DFT results

According to r2SCAN+rVV10, Sr2Ca2NF5 in Immm has a conventional cell volume (20 atoms) of 324.4 Å³. At the r2SCAN level, Pm2Se3 in Pnma shows a unit cell volume of 527.2 Å³ and a number of formula units Z of 4. At the r2SCAN level, β-tin tetraborate shows a unit cell volume (Z = 2) of 205.0 Å³ and a volume per atom of 8.540 Å³. According to HSE06, the niobium nickel silicide NbNi3Si2 in C2/m, #12 has a unit cell volume of 442.2 Å³ and a number of atoms in the cell of 36. According to r2SCAN, the strontium cadmium oxide SrCd2O3 in Cmcm, #63 has a conventional cell volume of 403.7 Å³, a number of formula units Z of 4 and a volume per atom of 16.82 Å³. At the HSE06 level, LiBaLaWO6 in P21, #4 shows a cell volume V of 265.4 Å³ and a number of formula units Z of 2. At the rVV10 level, CsOH (cesium hydroxide) in Cmc21, #36 shows a volume of the unit cell of 220.8 Å³, a number of atoms in the cell of 12 and a volume per atom of 18.40 Å³. According to HSE06, the barium lanthanum niobium oxide Ba2LaNbO6 in C2/m, #12 has a unit cell volume (20 atoms) of 320.9 Å³ and a volume per atom of 16.04 Å³. According to PBE, Pb2SSe in R-3m, #166 has a volume of the unit cell (hexagonal axes) of 341.0 Å³ and a number of atoms in the cell of 12. At the PBEsol level, the magnesium mercury telluride MgHg4Te5 in R3m, #160 shows a conventional cell volume (hexagonal axes) of 1028 Å³ and a number of atoms in the cell of 30. According to LDA, HgTe in F-43m has a unit cell volume of 271.6 Å³ and a number of formula units Z of 4. At the r2SCAN+rVV10 level, the calcium iron boride CaFeB in P4/nmm, #129 shows a unit cell volume of 105.4 Å³ and a number of atoms in the cell of 6. At the PET-OMat-S (machine-learned potential) level, Ti3Mo2Co intermetallic in P4/mmm, #123 shows a volume of the conventional unit cell (Z = 1) of 89.62 Å³. At the PBEsol level, zeta-Ta4C3 shows a unit cell volume (hexagonal axes, 21 atoms) of 254.0 Å³. At the r2SCAN+rVV10 level, the platinum nickel oxide PtNi3O6 in R3, #146 (remark: not the ground state) shows a cell volume (hexagonal axes) of 288.3 Å³, a number of formula units Z of 3 and a volume per atom of 9.611 Å³. According to r2SCAN+U, the gallium vanadium oxide GaV2O6 in Cm, #8 has a cell volume of 224.1 Å³ and a number of atoms in the cell of 18. According to SevenNet-l3i5 (machine-learned potential), TiTaRu2 intermetallic in P4/mmm, #123 has a cell volume V (4 atoms) of 61.34 Å³. At the HISS level, Ca2Ni4AgBi3 intermetallic in P-4m2, #115 shows a conventional cell volume of 203.6 Å³ and a number of formula units Z of 1. According to rev-vdW-DF2, the bismuth copper oxide BiCuO2 in P21/m, #11 has a conventional cell volume of 131.2 Å³ and a number of atoms in the cell of 8. At the PBEsol level, GaAlNSb in Cc shows a volume of the unit cell (Z = 4) of 284.4 Å³. According to r2SCAN, ScAuAl intermetallic in P-62c, #190 has a cell volume V (18 atoms) of 331.0 Å³ and a volume per atom of 18.39 Å³. According to r2SCAN+U, the barium copper iron fluoride BaCuFeF6 in R-3m, #166 has a unit-cell volume (hexagonal axes) of 877.0 Å³ and a number of atoms in the cell of 54. According to vdW-DF3-opt1, ZrTe2Cl2 in C2/m, #12 has a cell volume of 542.1 Å³, a number of atoms in the cell of 20 and a volume per atom of 27.11 Å³. According to r2SCAN, the lithium zinc germanide LiZnGe in F-43m, #216 has a cell volume of 206.4 Å³ and a number of atoms in the cell of 12.